Computed values

When Er3Nb2B10 (erbium niobium boride) (#191) is calculated with DFT (PBE), the conventional cell volume (15 atoms) is 158.1 Å³.

We ran r2SCAN meta-GGA on Sc2Rh5Si (scandium rhodium silicide) (#55) and found that its conventional cell volume (16 atoms) is 231.8 Å³.

We ran HSE06 hybrid DFT on Ni3In2Sn3 intermetallic (#166) and found that its unit cell volume (hexagonal axes) is 457.9 Å³, its number of formula units Z is 3 and its volume per atom is 19.08 Å³.

We ran r2SCAN meta-GGA on Ag8Sn intermetallic (#139) and found that its unit cell volume (Z = 2) is 323.3 Å³ and its volume per atom is 17.96 Å³.

We ran PBE0 on stannite Cu2ZnGeSe4 and found that its volume of the unit cell (Z = 2) is 352.8 Å³.

When Al2B3P4As (#160) is calculated with r2SCAN+SOC, the unit cell volume (hexagonal axes) is 464.3 Å³ and the number of formula units Z is 3.

We ran PBE+U on LiCo3Pt4O12 (Im-3) and found that its volume of the unit cell (Z = 2) is 432.4 Å³.

We ran rSCAN on zinc-blende GaSb (#216) and found that its cell volume V is 230.3 Å³ and its number of atoms in the cell is 8.

When HfTi2Te6 (hafnium titanium telluride) (#162) is calculated with r2SCAN+rVV10, the unit cell volume (Z = 1) is 256.1 Å³.

We ran r2SCAN meta-GGA on Zr2CdAu (P21/m) and found that its conventional cell volume (Z = 4) is 334.8 Å³.

We ran r2SCAN+rVV10 on HfVSn2O8 (hafnium vanadium tin oxide) (#71) and found that its unit-cell volume is 278.1 Å³ and its number of formula units Z is 2.

When Nb2V3Rh intermetallic (#194) is calculated with r2SCAN meta-GGA, the unit cell volume is 181.4 Å³ and the number of formula units Z is 2.

We ran DFT (PBEsol) on Co13Sn3 intermetallic (#221) and found that its conventional cell volume is 193.0 Å³ and its number of formula units Z is 1.

We ran PET-MAD-S 1.6 (machine-learned potential) on ordered Ta0.75Nb0.25Ru3 (#229) and found that its volume of the conventional unit cell is 466.0 Å³, its number of atoms in the cell is 32 and its volume per atom is 14.56 Å³.

We ran r2SCAN meta-GGA on AgGaSn2 intermetallic (#123) and found that its cell volume V (4 atoms) is 89.28 Å³.

When Ti6Ge2Pt (#189) is calculated with HSE06 hybrid DFT, the volume of the unit cell (Z = 1) is 146.2 Å³.

We ran r2SCAN meta-GGA on TiWSi4 (titanium tungsten silicide) (#129) and found that its cell volume V is 164.7 Å³, its number of atoms in the cell is 12 and its volume per atom is 13.72 Å³.

We ran HSE12 on Fe6IrSi (iron iridium silicide) (#166) and found that its volume of the conventional unit cell (hexagonal axes, Z = 3) is 306.6 Å³.

When (SCl3)(ICl4) (#14) is calculated with HSE06+D3, the conventional cell volume (Z = 4) is 994.3 Å³.

We ran r2SCAN meta-GGA on ReGaGe (P4/nmm) and found that its cell volume V (6 atoms) is 86.70 Å³.

When B20 CrGe is calculated with DFT (PBEsol), the cell volume V (8 atoms) is 103.8 Å³ and the volume per atom is 12.98 Å³.

When NiAg4 (I4/m) is calculated with HSE06 hybrid DFT, the unit cell volume (Z = 2) is 161.8 Å³ and the volume per atom is 16.18 Å³.

We ran r2SCAN meta-GGA on Lu2Se (lutetium selenide) (#194) and found that its cell volume is 153.5 Å³ and its number of atoms in the cell is 6.

We ran DFT-LDA on InGaPAs (#8) and found that its volume of the unit cell is 564.9 Å³, its number of formula units Z is 6 and its volume per atom is 23.54 Å³.